Calculated properties

We ran DFT (r2SCAN) on Z phase (CrNbN) and found that its bare Drude plasma energy is 4.79 eV, its smallest principal Drude plasma energy ħω_p is 0.83 eV, its lowest plasmon energy is 17.41 eV, its solar-weighted absorptance of an optically thick sample is 45 %, its VLT (10 nm film) is 20 % and its spectral width of the hyperbolic regime is 0.19 eV.

When RbNa₂Au₃As₂ (space group R3̄m) (300 K) is calculated with r2SCAN+rVV10, the lattice thermal conductivity (κ_l) along [100] is 0.64 W m-1 K-1, the lattice thermal conductivity along the b axis is 0.64 W m-1 K-1 and the LTC along the c-axis is 0.59 W m-1 K-1.

When PtGeS (space group Pca2₁) is calculated with r2SCAN+D4, the bulk modulus K is 152 GPa.

We ran r2SCAN + SOC on CB electrons in Cu₂BeGeTe₄ (space group I4̄) (remark: The undoped crystal's own electrons and holes change the coefficient by 10 μV/K or more up to 10¹⁹ per cm³ at 300 K, up to 10¹⁹ at 600 K and up to 10²⁰ at 900 K, and the second set's often at heavier doping and lower temperature too. Those values hang on the gap, and on giving electrons and holes the same relaxation time. r2SCAN usually makes a gap too narrow. HSE06 gives these bands a gap of 0.52 eV) and found that its Seebeck coefficient at 300 K and a carrier concentration of 1e+18 cm⁻³ is -70 uV/K, its Seebeck coefficient at 300 K and a carrier concentration of 1e+19 cm⁻³ is -151 uV/K, its Seebeck coefficient at 300 K and a carrier concentration of 1e+20 cm⁻³ is -68 uV/K and its Seebeck coefficient at 300 K and a carrier concentration of 1e+21 cm⁻³ is -32 uV/K.

When MnPt (space group P4/mmm) is calculated with PET-OMat (a learned potential that was trained on PBE), at its own relaxed structure and not DFT's, the ΔE_f is -0.34 eV atom⁻¹.

When AlN (space group Fm3̄m) (-1.5% uniaxial deformation along [001]) is calculated with MN12-L, the effective mass of electrons is 0.35 m_e.

We ran DFT (r2SCAN) on HfTa₃N₆ (space group P2₁/m) and found that its density is 12.29 g cm⁻³, its cohesion energy is 7.27 eV atom⁻¹ and its DOS(E_F) is 0.20 per eV per atom.

We ran r2SCAN+rVV10 on the (0001) surface of HgGa4Sb4Te (space group R3m) (ending in half a plane of Hg over Sb, from the bulk band edges) and found that its conduction band minimum below the vacuum level is 4.33 eV.

When NiPtS₂ (space group Pmna) is calculated with r2SCAN+rVV10, the ΔE_f is -0.48 eV atom⁻¹.

When K2ZrAs2 (space group Ibam) is calculated with DFT (r2SCAN), the r2SCAN band gap before spin-orbit correction is 0.96 eV.

We ran DFT (r2SCAN) on Y2MnCuSi4 (space group Amm2) (on the lattice of La2MnCuSi4) and found that its total magnetic moment per atom is 0.33 μB per atom.

We ran r2SCAN+rVV10 on Cu₂HgSiTe₄ (space group P4̄2m) and found that its shear modulus is 21 GPa and its elastic modulus is 57 GPa.

We ran DFT (r2SCAN) on RhCu₃Ga₃ (space group P6₃/m) and found that its Ga 4p orbital occupancy per atom is 2.3 and its occupied Ga 4p band center relative to the Fermi level is -4.42 eV.

When ScIn4S6 (space group C2/m) is calculated with DFT (PBEsol), the total magnetic moment per atom is 0.00 μB per atom.

When electrons in Sr2Nb2O7 (space group Cmcm) is calculated with HSE06 + SOC, the maximum power factor divided by relaxation time at 300 K is 4.1 ×10¹⁰ W/(m K² s), the maximum power factor divided by relaxation time at 600 K is 9.4 ×10¹⁰ W/(m K² s) and the maximum power factor divided by relaxation time at 900 K is 20 ×10¹⁰ W/(m K² s).

When K₂BaMo₂O₈ (space group R3̄m) is calculated with hybrid DFT (HSE06), the calculated band gap E_g is 5.96 eV.

We ran r2SCAN+U on NaCeTi2O6 (space group R32) and found that its E above hull is 0.0 meV/atom and its density is 5.16 g cm⁻³.

When kutnohorite CaMn(CO₃)₂ is calculated with r2SCAN+U, the shear modulus is 38.7 GPa, the elastic modulus is 102 GPa, the Poisson ratio is 0.32, the density is 3.18 g cm⁻³, the bulk modulus is 91.4 GPa and the A^U is 1.5. As measured, it has a density of 3.12 g/cm³ (kutnahorite, dolomite type, specific gravity).

We ran r2SCAN+rVV10 on Y2TeSe2 (space group Pnma) and found that its shear modulus is 31 GPa and its elastic modulus is 81 GPa.

When SrSn₂P₂ (space group R3̄m) is calculated with r2SCAN+rVV10, the DOS at E_F is 0.029 per eV per atom.

When FrPaTe3 (space group Pm-3m) is calculated with r2SCAN+rVV10, the ⟨V_Bader⟩(Fr) is 44.4 Å^3, the ⟨V_Bader⟩(Pa) is 21.9 Å^3 and the ⟨V_Bader⟩(Te) is 47.2 Å^3.

When BaZnO₂(101̄0) on top of Bi₂O₂Se(101) is calculated with r2SCAN+rVV10, the interface separation energy is 1.12 J/m^2, the shortest distance across the interface is 2.00 Å and the dipole-induced potential shift at the interface is -0.68 eV.

When Y₂FeNi (space group Amm2) is calculated with DFT (r2SCAN), the d ln μ/d ln V of the magnetic moment μ is 0.73 and the bulk modulus is 69.0 GPa.

We ran r2SCAN+U, at the ground state's structure on LaLu(CN₂)₃ (space group R3c) and found that its estimated energy separation from the Ce³⁺ 5d state to the conduction band minimum is 0.60 eV.

We ran DFT (r2SCAN) on amorphous Ta65Ni35 (remark: a learned potential made the glass) and found that its density is 14.7 g cm⁻³.

When ordered Zr₀.₅Ti₀.₅O₂ (010) (space group P2/c) (top layer 2 O, then Zr, from the bulk band edges) is calculated with hybrid DFT (HSE06), the surface ionization potential is 8.97 eV.

When LiPaGeS4 (space group Imma) is calculated with DFT (r2SCAN), the E above hull is 52 meV/atom, the cohesion energy is 4.65 eV atom⁻¹, the density is 4.30 g cm⁻³ and the formation energy per atom including spin-orbit coupling is -1.281 eV atom⁻¹.

When Ni2AgIn4 (space group R-3m) is calculated with MACE-MPA-0 (machine-learned potential), the ΔE_f is -0.06 eV atom⁻¹.

We ran Stillinger-Weber (force field) on HgZn4S2Te3 (space group R3m) and found that its cell volume per atom is 25.7 Å3/atom.

We ran DFT (r2SCAN) on MgZn (space group Pmma) and found that its ΔE_f is -0.08 eV atom⁻¹. Experimentally, MgZn (phase not stated) has a formation enthalpy of -17.6 kJ/mol.

When orthorhombic SiS₂ (600 K) is calculated with r2SCAN+rVV10, the cubic anharmonic force as a percentage of the harmonic force at classical thermal displacements is 21, the % of heat-carrying phonon scattering from 4ph processes is 29 and the coherences' conductivity κ_C as a percentage of total lattice thermal conductivity is 3.

When ScAl₃(111) on top of SrMg₂As₂(0001) is calculated with r2SCAN+rVV10, the shortest distance across the interface is 2.72 Å and the dipole-induced potential shift at the interface is 1.16 eV.